Simulation summary

1. Gd3CuO6 (space group P-1, no. 2), (1-10) facet, O-terminated, with O and O beneath: DFT-r2SCAN specific surface energy 0.91 J m-2
2. defect-spinel aluminum sulfide, (112) facet: DFT-r2SCAN specific surface energy 0.42 J m-2
3. PdAg7 (space group Fm-3m, no. 225), (100) facet: r2SCAN+rVV10 specific surface energy 1.38 J m-2
4. K2Na2HgAs2 (space group R-3m, no. 166), (11-20) facet, 10.6 Å slab: r2SCAN+D4+SOC specific surface energy 0.32 J m-2